Calculated properties

Crystal, Symmetry, Functional, Result
Eu2Re6S11, R-3c, DFT-r2SCAN, shear modulus 32.9 GPa; Young's modulus 84.2 GPa; Poisson ratio 0.28; density 7.87 g/cm³; hydrostatic bulk modulus 60.4 GPa; universal anisotropy index 0.70
Cs2CaMn2Te4, C2/m, DFT-r2SCAN, net magnetic moment 0.00 μB per atom
orthorhombic Mg₃Se₂S, #71, DFT-r2SCAN, elastic constant (C44) 51.6 GPa; elastic constant (C55) 45.9 GPa; elastic constant (C66) 51.9 GPa
rhombohedral Lu₆RuO₁₂, #148, DFT-r2SCAN, field gradient Vzz (Lu) -25.7 ×10²¹ V/m²; field gradient's asymmetry (Lu) 0.37; quadrupole coupling size (Lu) 2171 MHz; highest NQR line (Lu) 459 MHz; field gradient Vzz (Ru) 1.56 ×10²¹ V/m²; field gradient's asymmetry (Ru) 0.00